Cu2HgSnSeS3 [Cm], Li on Hg's site; r2SCAN with HSE06 band edges; (0/1-) CTL above the VBM: 0.05 eV; (0/1-) CTL below the CBM: 0.57 eV
AgIn2PSe2 [I-4m2, tetragonal], P monovacancy (V_P); DD-RSH-CAM (remark: further charges may be stable); (1+/1-) CTL above the VBM: 1.02 eV; (1+/1-) CTL below the CBM: 0.08 eV
amorphous Hf2Si2O5N2, Ta on Hf's site, mean over sites; r²SCAN (remark: the same calculation in HSE06 failed its lab check in oxides; a learned potential made the glass); (1+/0) CTL above the VBM: 2.76 eV; (0/1-) CTL above the VBM: 3.08 eV; (1+/1-) CTL above the VBM: 2.92 eV
cubic In2O3, Sn–vacancy defect pair (Sn_In–V_In); r²SCAN (remark: the host may rearrange around Sn_In–v_In(+2); the host may rearrange around Sn_In–v_In(+1)); (2+/1+) CTL above the VBM: -0.06 eV
GaN, As–Zn defect pair (As_N–Zn_Ga); r²SCAN (remark: As_N–Zn_Ga can rearrange into a lower defect); (1+/0) CTL above the VBM: 0.13 eV; (0/1-) CTL above the VBM: 1.04 eV
orthorhombic Ba2SiO4, Si monovacancy (V_Si); r2SCAN with HSE06 band edges (remark: further charges may be stable); (0/2-) CTL above the VBM: 2.78 eV; (0/2-) CTL below the CBM: 3.64 eV; (2-/3-) CTL above the VBM: 3.06 eV; (2-/3-) CTL below the CBM: 3.36 eV; (3-/4-) CTL above the VBM: 3.18 eV; (3-/4-) CTL below the CBM: 3.24 eV
SiSe2 [I4/mcm, tetragonal], substitutional B impurity at the Si site (B_Si); HSE; (0/1-) CTL above the VBM: 0.84 eV; (0/1-) CTL below the CBM: 1.67 eV
wurtzite BeSe [P63mc], interstitial Li; r2SCAN with HSE06 band edges; (1+/0) CTL above the VBM: 4.03 eV; (1+/0) CTL below the CBM: 0.10 eV
alpha-quartz GeO2 [P3121, trigonal], N–N defect pair (N_O–N_O); PBE0; (1+/0) CTL above the VBM: 3.53 eV; (0/2-) CTL above the VBM: 4.76 eV
Si2(CN2)N2 [Aea2, orthorhombic], Si monovacancy (V_Si); r2SCAN with HSE06 band edges; (2+/1+) CTL above the VBM: 1.20 eV; (2+/1+) CTL below the CBM: 4.57 eV; (1+/0) CTL above the VBM: 1.96 eV; (1+/0) CTL below the CBM: 3.81 eV; (0/2-) CTL above the VBM: 2.69 eV; (0/2-) CTL below the CBM: 3.08 eV
SrZrF6 [Cmme], Zr on Sr's site; r2SCAN with HSE06 band edges (remark: further charges may be stable); (2+/1+) CTL above the VBM: 6.22 eV; (2+/1+) CTL below the CBM: 2.50 eV; (1+/0) CTL above the VBM: 7.04 eV; (1+/0) CTL below the CBM: 1.68 eV
rutile SnO2 [P42/mnm, tetragonal], substitutional S impurity at the O site (S_O); r2SCAN with HSE06 band edges; (1+/0) CTL above the VBM: 1.13 eV; (1+/0) CTL below the CBM: 1.71 eV
Ba3SrSb2O9 [P-1, triclinic], substitutional Si impurity at the Sb site (Si_Sb), on the 2i (0.36, 0.69, 0.16) site; HSE; (0/1-) CTL above the VBM: 1.58 eV; (0/1-) CTL below the CBM: 3.55 eV
VO(PO4) [P4/n], S on O's site, site 2c at 0.25 0.25 0.75; DD-RSH-CAM; (1+/0) CTL above the VBM: 2.69 eV; (1+/0) CTL below the CBM: 2.06 eV
27R-SiC [R3m], Si vacancy, site 3a at 0 0 0.44; r2SCAN with HSE06 band edges; (2+/1+) CTL above the VBM: 1.33 eV; (2+/1+) CTL below the CBM: 1.59 eV; (1-/2-) CTL above the VBM: 2.49 eV; (1-/2-) CTL below the CBM: 0.43 eV
ZnTe, P–P defect pair (P_Te–P_Te); HSE; (1+/0) CTL above the VBM: 0.19 eV; (1+/0) CTL below the CBM: 2.05 eV; (0/2-) CTL above the VBM: 0.23 eV; (0/2-) CTL below the CBM: 2.00 eV
Sc2CF2 [P-3m1, trigonal], C-on-F antisite (C_F); r2SCAN+rVV10 with HSE06 band edges (remark: further charges may be stable); (3+/2+) CTL above the VBM: 0.81 eV; (3+/2+) CTL below the CBM: 1.05 eV; (2+/1+) CTL above the VBM: 0.90 eV; (2+/1+) CTL below the CBM: 0.95 eV; (1+/3-) CTL above the VBM: 1.47 eV; (1+/3-) CTL below the CBM: 0.39 eV
ordered Hf0.5Zr0.5O2 [Pc, monoclinic], vacancy–vacancy defect pair (V_O–V_Zr), compositionally ordered alloy; r²SCAN (remark: the host may rearrange around v_O–v_Zr(+1); the host may rearrange around v_O–v_Zr(0)); (1+/0) CTL above the VBM: 0.57 eV
KNaNdTaO5 [P4/nmm, tetragonal], substitutional Mg impurity at the Nd site (Mg_Nd); r2SCAN with HSE06 band edges (remark: further charges may be stable; 4f levels left out); (1+/1-) CTL above the VBM: 1.04 eV; (1+/1-) CTL below the CBM: 3.93 eV
Er2MgSe4 [Fd-3m, cubic], Mg-on-Er antisite (Mg_Er); r2SCAN+rVV10 with HSE06 band edges (remark: further charges may be stable; 4f levels left out); (0/1-) CTL above the VBM: 0.37 eV; (0/1-) CTL below the CBM: 1.82 eV
BaSn(PO4)2 [C2/m, monoclinic], substitutional K impurity at the Ba site (K_Ba); HSE (remark: further charges may be stable); (0/1-) CTL above the VBM: 0.60 eV; (0/1-) CTL below the CBM: 5.34 eV
α-spodumene (LiAlSi2O6), substitutional Ti impurity at the Al site (Ti_Al); DD-RSH-CAM; (1+/0) CTL above the VBM: 4.50 eV; (1+/0) CTL below the CBM: 5.47 eV; (0/1-) CTL above the VBM: 7.70 eV; (0/1-) CTL below the CBM: 2.27 eV; (1-/3-) CTL above the VBM: 9.57 eV; (1-/3-) CTL below the CBM: 0.40 eV
antiperovskite Mg3BiN, Bi-on-N antisite (Bi_N); HSE; (1+/0) CTL above the VBM: 0.15 eV; (1+/0) CTL below the CBM: 1.11 eV
Sb4O4(SO4)(OH)2 [Pca21, orthorhombic], O monovacancy (V_O), Wyckoff site 4a, x = 0.12, y = 0.49, z = 0.59; DD-RSH-CAM (remark: further charges may be stable); (2+/0) CTL above the VBM: 3.00 eV; (2+/0) CTL below the CBM: 2.87 eV; (0/2-) CTL above the VBM: 3.72 eV; (0/2-) CTL below the CBM: 2.15 eV
Li8PbO6 [R-3, rhombohedral], Pb monovacancy (V_Pb); HSE; (3-/4-) CTL above the VBM: 2.38 eV; (3-/4-) CTL below the CBM: 1.70 eV
K3P6N11 [P4132], O on N's site, site 12d at 0.12 0.2 0.45; r2SCAN with HSE06 band edges; (1+/1-) CTL above the VBM: 3.59 eV; (1+/1-) CTL below the CBM: 1.81 eV
amorphous ZrSiO4, interstitial O, mean over sites; HSE (remark: this method failed its lab check; a learned potential made the glass); (1+/0) CTL above the VBM: 1.30 eV; (1+/0) CTL below the CBM: 4.26 eV; (0/1-) CTL above the VBM: 2.75 eV; (0/1-) CTL below the CBM: 2.82 eV; (1-/2-) CTL above the VBM: 1.55 eV; (1-/2-) CTL below the CBM: 4.01 eV
SrLaAgSe2S [Cmcm, orthorhombic], S monovacancy (V_S); r2SCAN+rVV10 with HSE06 band edges (remark: further charges may be stable); (2+/0) CTL above the VBM: 0.78 eV; (2+/0) CTL below the CBM: 1.53 eV
ordered Mg0.125Cd0.875Te [F-43m, cubic], substitutional F impurity at the Te site (F_Te), on the 16e position, fractional coordinates 0.12, 0.12, 0.12; HSE; (1+/1-) CTL above the VBM: 1.46 eV; (1+/1-) CTL below the CBM: 0.30 eV
Li4SeO5 [C2/c], Cl on O's site, site 8f at 0.18 0.33 0.66; HSE; (1+/0) CTL above the VBM: 3.17 eV; (1+/0) CTL below the CBM: 1.64 eV; (0/1-) CTL above the VBM: 3.61 eV; (0/1-) CTL below the CBM: 1.20 eV
a-La–Al–O (20 at.% La, 20 at.% Al and 60 at.% O), electrons trapped by the film itself, average over sites; r²SCAN (remark: the same calculation in HSE06 failed its lab check; a learned potential made the glass); (0/1-) CTL above the VBM: 3.98 eV; (1-/2-) CTL above the VBM: 4.35 eV; (0/2-) CTL above the VBM: 4.16 eV
zincblende BP, interstitial Cu atom (Cu_i); HSE; (1+/0) CTL above the VBM: 1.91 eV; (1+/0) CTL below the CBM: 0.06 eV